First-principles data

Y$_{4}$AuTeS$_{2}$ [P2/m] by r²SCAN → field gradient Vzz (Te) 5.98 ×10²¹ V/m², field gradient's asymmetry (Te) 0.42
CaPt$_{12}$B$_{6}$ [R$\bar{3}$m] by r²SCAN → field gradient Vzz (Ca) -0.95 ×10²¹ V/m², field gradient's asymmetry (Ca) 0.00, quadrupole coupling size (Ca) 0.937 MHz, highest NQR line (Ca) 0.201 MHz, field gradient Vzz (B) 1.77 ×10²¹ V/m², field gradient's asymmetry (B) 0.01
CrO(SO$_{4}$) [Pnma] by r2SCAN+U → field gradient Vzz (Cr) -10.2 ×10²¹ V/m², field gradient's asymmetry (Cr) 0.04, quadrupole coupling size (Cr) 37.1 MHz, highest NQR line (Cr) 18.5 MHz, field gradient Vzz (S) 1.22 ×10²¹ V/m², field gradient's asymmetry (S) 0.73
Ag$_{4}$MnCl$_{7}$ [P1] by r2SCAN+U → field gradient Vzz (Mn) 1.09 ×10²¹ V/m², field gradient's asymmetry (Mn) 0.75, quadrupole coupling size (Mn) 8.67 MHz, highest NQR line (Mn) 2.39 MHz
BFO [R$\bar{3}$] by r2SCAN+U → field gradient Vzz (O) 7.76 ×10²¹ V/m², field gradient's asymmetry (O) 0.52, quadrupole coupling size (O) 4.80 MHz, highest NQR line (O) 1.37 MHz
LiNpI6 [P-31m] by r2SCAN+rVV10 → field gradient Vzz (Li) 0.007 ×10²¹ V/m², field gradient's asymmetry (Li) 0.02, quadrupole coupling size (Li) 0.0065 MHz, highest NQR line (Li) 0.0032 MHz, field gradient Vzz (I) 20.4 ×10²¹ V/m², field gradient's asymmetry (I) 0.37
NaRb₂OBr [P4/mmm] by r2SCAN+rVV10 → field gradient Vzz (Br) -4.01 ×10²¹ V/m², field gradient's asymmetry (Br) 0.00, quadrupole coupling size (Br) 29.9 MHz, highest NQR line (Br) 15.0 MHz
La$_{3}$Fe$_{2}$Sn$_{4}$ [C2/m] by r²SCAN → field gradient Vzz (Fe) 3.29 ×10²¹ V/m², field gradient's asymmetry (Fe) 0.88
MgMnTe2 [R3m] by r2SCAN+rVV10 → field gradient Vzz (Mg) 0.069 ×10²¹ V/m², field gradient's asymmetry (Mg) 0.47, quadrupole coupling size (Mg) 0.330 MHz, highest NQR line (Mg) 0.095 MHz, field gradient Vzz (Mn) -0.199 ×10²¹ V/m², field gradient's asymmetry (Mn) 0.10
InSnF$_{5}$ [Immm] by r²SCAN → field gradient Vzz (In) -4.93 ×10²¹ V/m², field gradient's asymmetry (In) 0.75, quadrupole coupling size (In) 92.1 MHz, highest NQR line (In) 14.6 MHz, field gradient Vzz (Sn) 8.97 ×10²¹ V/m², field gradient's asymmetry (Sn) 0.97
CuZnCr4Te8 [F-43m] by r2SCAN+rVV10 → field gradient Vzz (Cu) 0.00 ×10²¹ V/m², field gradient Vzz (Zn) 0.00 ×10²¹ V/m², field gradient Vzz (Cr) -0.59 ×10²¹ V/m², field gradient's asymmetry (Cr) 0.00, quadrupole coupling size (Cr) 2.13 MHz, highest NQR line (Cr) 1.06 MHz
SnCuAg₂Se₃S [No. 8] by r2SCAN+rVV10 → field gradient Vzz (Sn) -0.90 ×10²¹ V/m², field gradient's asymmetry (Sn) 0.86, field gradient Vzz (S) 10.4 ×10²¹ V/m², field gradient's asymmetry (S) 0.20, quadrupole coupling size (S) 17.4 MHz, highest NQR line (S) 8.76 MHz
TaNb3Zn8 [P3m1] by r²SCAN → field gradient Vzz (Ta) -3.38 ×10²¹ V/m², field gradient's asymmetry (Ta) 0.00, quadrupole coupling size (Ta) 259 MHz, highest NQR line (Ta) 55.6 MHz
Y$_{2}$FePt$_{4}$Si$_{3}$ [P$\bar{4}$m2] by r²SCAN → field gradient Vzz (Y) 2.73 ×10²¹ V/m², field gradient's asymmetry (Y) 0.72, field gradient Vzz (Fe) -1.27 ×10²¹ V/m², field gradient's asymmetry (Fe) 0.00
CsPbIBr2 [P4/mbm] by r2SCAN+rVV10 → field gradient Vzz (Cs) 4.22 ×10²¹ V/m², field gradient's asymmetry (Cs) 0.59, quadrupole coupling size (Cs) 0.350 MHz, highest NQR line (Cs) 0.072 MHz, field gradient Vzz (Pb) -0.31 ×10²¹ V/m², field gradient's asymmetry (Pb) 0.00
Pu$_{2}$Rh$_{3}$As [R$\bar{3}$m] by r²SCAN → field gradient Vzz (Rh) 4.92 ×10²¹ V/m², field gradient's asymmetry (Rh) 0.42, field gradient Vzz (As) 0.81 ×10²¹ V/m², field gradient's asymmetry (As) 0.57, quadrupole coupling size (As) 6.12 MHz, highest NQR line (As) 3.22 MHz
HfMn$_{6}$Si$_{6}$ [P6/mmm] by r²SCAN → field gradient Vzz (Hf) -2.32 ×10²¹ V/m², field gradient's asymmetry (Hf) 0.00, quadrupole coupling size (Hf) 189 MHz, highest NQR line (Hf) 40.5 MHz, field gradient Vzz (Mn) -6.20 ×10²¹ V/m², field gradient's asymmetry (Mn) 0.35
Yb2MnH6 [Fm-3m] by r²SCAN → field gradient Vzz (Yb) 0.00 ×10²¹ V/m², field gradient Vzz (Mn) 0.00 ×10²¹ V/m², field gradient Vzz (H) 0.68 ×10²¹ V/m², field gradient's asymmetry (H) 0.00, quadrupole coupling size (H) 0.047 MHz, highest NQR line (H) 0.035 MHz
Fr2TlF4 [I4/mmm] by r²SCAN → field gradient Vzz (Fr) -6.73 ×10²¹ V/m², field gradient's asymmetry (Fr) 0.00, field gradient Vzz (Tl) -3.32 ×10²¹ V/m², field gradient's asymmetry (Tl) 0.00
Ag4MgMo2Te8O24 [P1] by r2SCAN+U → field gradient Vzz (Mg) 0.70 ×10²¹ V/m², field gradient's asymmetry (Mg) 0.71, quadrupole coupling size (Mg) 3.39 MHz, highest NQR line (Mg) 0.940 MHz
Y5RhTe4 [I4/mmm] by r2SCAN+rVV10 → field gradient Vzz (Rh) 30.9 ×10²¹ V/m², field gradient's asymmetry (Rh) 0.00
Ti$_{5}$W [P$\bar{6}$2m] by r²SCAN → field gradient Vzz (W) 1.75 ×10²¹ V/m², field gradient's asymmetry (W) 0.00
C$_{2}$H$_{3}$N$_{3}$O$_{5}$SZn$_{2}$ [Pnma] by r2SCAN+rVV10 → field gradient Vzz (C) -2.30 ×10²¹ V/m², field gradient's asymmetry (C) 0.57, field gradient Vzz (S) -1.78 ×10²¹ V/m², field gradient's asymmetry (S) 0.04, quadrupole coupling size (S) 2.99 MHz, highest NQR line (S) 1.50 MHz
ScMnC [C2/m] by r²SCAN → field gradient Vzz (Sc) 1.95 ×10²¹ V/m², field gradient's asymmetry (Sc) 0.55, quadrupole coupling size (Sc) 10.4 MHz, highest NQR line (Sc) 2.16 MHz, field gradient Vzz (Mn) -2.61 ×10²¹ V/m², field gradient's asymmetry (Mn) 0.94
ZrTi2NiPd3As4 [Pm] by r²SCAN → field gradient Vzz (Zr) -4.14 ×10²¹ V/m², field gradient's asymmetry (Zr) 0.99, quadrupole coupling size (Zr) 17.6 MHz, highest NQR line (Zr) 4.67 MHz, field gradient Vzz (Ni) 0.97 ×10²¹ V/m², field gradient's asymmetry (Ni) 0.21
AgCr$_{2}$PaO$_{8}$ [I$\bar{4}$m2] by r²SCAN → field gradient Vzz (Ag) 1.91 ×10²¹ V/m², field gradient's asymmetry (Ag) 0.00
Na2CdSn [P63/mmc] by r²SCAN → field gradient Vzz (Sn) -3.67 ×10²¹ V/m², field gradient's asymmetry (Sn) 0.00
C$_{2}$H$_{6}$N$_{8}$O$_{3}$Pb [P2$_{1}$/c] by r2SCAN+rVV10 → field gradient Vzz (Pb) -8.11 ×10²¹ V/m², field gradient's asymmetry (Pb) 0.86
YMgIr$_{2}$Ga$_{2}$ [P$\bar{3}$m1] by r²SCAN → field gradient Vzz (Y) -3.53 ×10²¹ V/m², field gradient's asymmetry (Y) 0.00, field gradient Vzz (Mg) 1.63 ×10²¹ V/m², field gradient's asymmetry (Mg) 0.00, quadrupole coupling size (Mg) 7.84 MHz, highest NQR line (Mg) 2.35 MHz
Y$_{2}$NiRu [Amm2] by r²SCAN → field gradient Vzz (Ni) -1.53 ×10²¹ V/m², field gradient's asymmetry (Ni) 0.08, quadrupole coupling size (Ni) 6.01 MHz, highest NQR line (Ni) 3.01 MHz, field gradient Vzz (Ru) -3.62 ×10²¹ V/m², field gradient's asymmetry (Ru) 0.80
Ta$_{4}$MnSi [P4/mcc] by r²SCAN → field gradient Vzz (Ta) 10.9 ×10²¹ V/m², field gradient's asymmetry (Ta) 0.42, quadrupole coupling size (Ta) 835 MHz, highest NQR line (Ta) 176 MHz, field gradient Vzz (Mn) -2.79 ×10²¹ V/m², field gradient's asymmetry (Mn) 0.00
BiGaZrO$_{5}$ [C2/c] by r²SCAN → field gradient Vzz (Bi) 47.6 ×10²¹ V/m², field gradient's asymmetry (Bi) 0.60, quadrupole coupling size (Bi) 486 MHz, highest NQR line (Bi) 78.5 MHz, field gradient Vzz (Ga) 3.22 ×10²¹ V/m², field gradient's asymmetry (Ga) 0.26